Calculated properties

SrInAsO [P6₃mc, No. 186], temp. 600 K by DFT-r2SCAN => median MFP of heat-carrying phonons 12 nm, κ-weighted median phonon speed 2.1 km/s, median relaxation time τ of the heat carriers 5.6 ps
PdGaF6 [P-1], at 600 K by DFT-r2SCAN => median MFP of heat-carrying phonons 13 nm, κ-weighted median phonon speed 3.2 km/s, median relaxation time τ of the heat carriers 3.7 ps
CaY4Si3O13 [P63], at 300 K by DFT-r2SCAN => median MFP of heat-carrying phonons 4.0 nm, κ-weighted median phonon speed 2.7 km/s, median relaxation time τ of the heat carriers 1.5 ps
CaIn₂Se₄ [Cccm, No. 66], temp. 300 K by r2SCAN+rVV10 => median MFP of heat-carrying phonons 15 nm, κ-weighted median phonon speed 1.8 km/s, median relaxation time τ of the heat carriers 7.6 ps
CaVO₂ [R3̄m, No. 166], temp. 300 K by r2SCAN+U => median MFP of heat-carrying phonons 50 nm, κ-weighted median phonon speed 4.0 km/s, median relaxation time τ of the heat carriers 11 ps
Ba2HOAt [C2/m], at 600 K by r2SCAN+rVV10 => median MFP of heat-carrying phonons 3.7 nm, κ-weighted median phonon speed 1.4 km/s, median relaxation time τ of the heat carriers 3.5 ps
MgWO4 [Pbcn], at 600 K by DFT-r2SCAN => median MFP of heat-carrying phonons 10 nm, κ-weighted median phonon speed 2.9 km/s, median relaxation time τ of the heat carriers 3.2 ps
MnTaO₄ [P1̄, No. 2], temp. 600 K by r2SCAN+U => median MFP of heat-carrying phonons 18 nm, κ-weighted median phonon speed 2.8 km/s, median relaxation time τ of the heat carriers 5.4 ps
Rb₂Al₂Si₃O₁₀ [Fdd2, No. 43], temp. 300 K by DFT-r2SCAN => median MFP of heat-carrying phonons 1.6 nm, κ-weighted median phonon speed 1.8 km/s, median relaxation time τ of the heat carriers 0.97 ps
strontium yttrium oxide [Cmcm, No. 63], temp. 600 K by DFT-r2SCAN => median MFP of heat-carrying phonons 11 nm, κ-weighted median phonon speed 3.2 km/s, median relaxation time τ of the heat carriers 3.0 ps
MgBeS₂ [Cm, No. 8], temp. 300 K by DFT-r2SCAN => median MFP of heat-carrying phonons 73 nm, κ-weighted median phonon speed 3.7 km/s, median relaxation time τ of the heat carriers 18 ps
La₁₃Gd₃O₂₄ [C2, No. 5], temp. 300 K by DFT-r2SCAN => median MFP of heat-carrying phonons 93 nm, κ-weighted median phonon speed 2.6 km/s, median relaxation time τ of the heat carriers 25 ps
V4Fe2Si5 [Ibam], at 300 K by DFT-r2SCAN => median MFP of heat-carrying phonons 47 nm, κ-weighted median phonon speed 4.3 km/s, median relaxation time τ of the heat carriers 10 ps
perovskite sodium antimonate [Pnma, No. 62], temp. 300 K by DFT-r2SCAN => median MFP of heat-carrying phonons 28 nm, κ-weighted median phonon speed 3.6 km/s, median relaxation time τ of the heat carriers 7.7 ps
hexagonal yttrium orthophosphate, temp. 600 K by DFT-r2SCAN => median MFP of heat-carrying phonons 7.2 nm, κ-weighted median phonon speed 3.4 km/s, median relaxation time τ of the heat carriers 1.9 ps
BaCuO2 [Cmcm], at 600 K by DFT-r2SCAN => median MFP of heat-carrying phonons 2.8 nm, κ-weighted median phonon speed 2.6 km/s, median relaxation time τ of the heat carriers 0.93 ps
TiRuRhGa [F4̄3m, No. 216], temp. 600 K by DFT-r2SCAN => median MFP of heat-carrying phonons 14 nm, κ-weighted median phonon speed 2.7 km/s, median relaxation time τ of the heat carriers 6.0 ps
Bi₂MnS₄ [Fd3̄m, No. 227], temp. 300 K by r2SCAN+rVV10 => median MFP of heat-carrying phonons 33 nm, κ-weighted median phonon speed 1.7 km/s, median relaxation time τ of the heat carriers 20 ps
GeSiS₃ [P2₁/c, No. 14], temp. 600 K by r2SCAN+rVV10 => median MFP of heat-carrying phonons 14 nm, κ-weighted median phonon speed 2.1 km/s, median relaxation time τ of the heat carriers 6.0 ps
La2FeSbO7 [Imma], at 300 K by r2SCAN+U => median MFP of heat-carrying phonons 18 nm, κ-weighted median phonon speed 3.0 km/s, median relaxation time τ of the heat carriers 5.2 ps
KIn(SeO3)2 [Pnma], at 300 K by DFT-r2SCAN => median MFP of heat-carrying phonons 19 nm, κ-weighted median phonon speed 2.2 km/s, median relaxation time τ of the heat carriers 8.1 ps
Cu₂HgSiTe₃Se [Cm, No. 8], temp. 300 K by r2SCAN+rVV10 => median MFP of heat-carrying phonons 57 nm, κ-weighted median phonon speed 1.7 km/s, median relaxation time τ of the heat carriers 29 ps
NiCoFeF₆ [P4₂nm, No. 102], temp. 300 K by r2SCAN+U => median MFP of heat-carrying phonons 20 nm, κ-weighted median phonon speed 2.9 km/s, median relaxation time τ of the heat carriers 6.0 ps
BiMgCo3O8 [R-3m], at 300 K by r2SCAN+U => median MFP of heat-carrying phonons 63 nm, κ-weighted median phonon speed 3.4 km/s, median relaxation time τ of the heat carriers 22 ps